{"formula": "monoclinic Al2 Ba3 In4", "sg": "C2/m, no. 12", "xc": "PET-OMAD-S (machine-learned potential)", "energy of formation [eV/atom]": -0.38}
{"formula": "TaMo2O6", "sg": "P42/mnm", "xc": "r2SCAN+rVV10", "energy of formation [eV/atom]": -2.42}
{"formula": "tetragonal Pd1 Pt1 Sc1 Zn1", "sg": "I4̄m2, no. 119", "xc": "RPA@r2SCAN", "energy of formation [eV/atom]": -0.94}
{"formula": "monoclinic Al1 In1 N6 Sc4", "sg": "C2/m, no. 12", "xc": "AM05", "remark": "doubtful: it includes the strain energy of another functional's geometry", "energy of formation [eV/atom]": -1.61}
{"formula": "orthorhombic In1 Sc2 Zn1", "sg": "Cmcm, no. 63", "xc": "r2SCAN+rVV10+SOC", "energy of formation [eV/atom]": -0.49}
{"formula": "tetragonal Hf1 Mo1 O4", "sg": "I4₁/amd, no. 141", "xc": "r2SCAN+U", "energy of formation [eV/atom]": -2.93}
{"formula": "tetragonal Ag1 Au2 F8 Tl1", "sg": "I4̄, no. 82", "xc": "r²SCAN", "energy of formation [eV/atom]": -1.39}
{"formula": "hexagonal trifluorosulfonium tetrafluoroborate", "sg": "P6₃mc, no. 186", "xc": "r2SCAN+D3", "energy of formation [eV/atom]": -2.35, "experimental value": "(SF3)(BF4) (phase not stated): formation enthalpy = -2025 kJ/mol (298 K)"}
{"formula": "orthorhombic Bi1 Se4 Y6", "sg": "Cmcm, no. 63", "xc": "r²SCAN", "energy of formation [eV/atom]": -1.67}
{"formula": "tetragonal Ac1 Ce1 O2 Sb1", "sg": "I4mm, no. 107", "xc": "r²SCAN", "energy of formation [eV/atom]": -2.92}
{"formula": "Sr3Ca12Zn", "sg": "P4/mmm", "xc": "r²SCAN", "energy of formation [eV/atom]": 0.03}
{"formula": "orthorhombic C1 N1 Ti2 V2", "sg": "Imm2, no. 44", "xc": "LDA", "energy of formation [eV/atom]": -0.99}
{"formula": "Rb2(H3PO4)(SeO4)", "sg": "Pc", "xc": "r²SCAN", "energy of formation [eV/atom]": -1.61}
{"formula": "triclinic Ag5 Al3", "sg": "P1, no. 1", "xc": "r²SCAN", "energy of formation [eV/atom]": -0.03}
{"formula": "tetragonal Ce1 I2 O2 Y1", "sg": "P4mm, no. 99", "xc": "r2SCAN+rVV10", "energy of formation [eV/atom]": -3.01}
{"formula": "FrPrTe2", "sg": "R-3m", "xc": "r2SCAN+rVV10", "energy of formation [eV/atom]": -1.65}